Compound, Symmetry, Case, Theory, Remark, Result
tetragonal Ag2MgSnTe4, "I-42m, #121", -, r2SCAN+rVV10 and r2SCAN, -, electron Frohlich coupling 0.127; electron polaron binding 3.0 meV; electron polaron mass 0.090 m_e; hole Frohlich coupling 0.281; hole polaron binding 6.7 meV; hole polaron mass 0.45 m_e
triclinic BiMnVO5, "P-1, #2", -, r2SCAN+U, -, density 5.80 g/cm³; energy above competing phases -20 meV/atom
cubic TlCuF3, "Pm-3m, #221", -, TM, -, density of states within about 0.2 eV of the Fermi level 0.208 states/eV per atom; spin polarisation near the Fermi level -98.35 %; largest spin moment on one atom 0.752 μB
orthorhombic CdAlAsO, "Pca21, #29", -, BLYP, -, hole mass (harmonic mean over directions) 0.572 m_e
rhombohedral KCN, "R3m, #160", -, TPSS, doubtful, mean electron mass 1.01 electron masses
orthorhombic MgNiPt2O6, "Cmmm, #65", -, r2SCAN+U, -, electron density of states mass 4.1 m_e; effective density of conduction states at 300 K 2.1e+20 per cm³; distance to the next conduction band 0.06 eV; hole mass 2.5 m_e; hole density of states mass 8.2 m_e; effective density of valence states at 300 K 5.9e+20 per cm³
Ca2Zn(PO4)2·2H2O, P-1, -, r²SCAN, -, field gradient Vzz (Ca) 2.13 ×10²¹ V/m²; field gradient's asymmetry (Ca) 0.75; quadrupole coupling size (Ca) 2.10 MHz; highest NQR line (Ca) 0.423 MHz; field gradient Vzz (Zn) -5.71 ×10²¹ V/m²; field gradient's asymmetry (Zn) 0.36
orthorhombic FeCoSi, "Pnma, #62", "double counting: fixed, bands: pbesol, kelvin: 600", "PBEsol+DMFT at 600 K with a fixed double counting, paramagnetic", -, "paramagnet's gap by DMFT 0.0 eV; mass enhancement by DMFT 1.71; electronic heat capacity coefficient γ by DMFT, per formula unit 17.7 mJ/(mol K²); paramagnet's largest lasting local moment along one axis by DMFT 0.67 μB; largest instantaneous local moment along one axis by DMFT 1.81 μB"
tetragonal TiIrRhAl, "I-4m2, #119", -, r²SCAN, -, volume 14.1 Å³ per atom
WMnP, P21/m, -, r²SCAN, -, states at Fermi level with spin-orbit coupling 0.60 per eV per atom; cohesive energy with spin-orbit coupling 5.01 eV/atom
Ac2AgNiO6, P21/c, -, r2SCAN+U, -, "sizes of spin moments (with spin-orbit coupling, Ag) 0.25 μB; sizes of spin moments (with spin-orbit coupling, Ni) 1.06 μB"
tetragonal La5CuS8, "I-4, #82", -, r²SCAN, -, gap slope with pressure -13.7 meV/GPa; calculated gap slope with log volume 0.94 eV; calculated least direct gap slope with log volume 0.11 eV; hydrostatic bulk modulus 68.4 GPa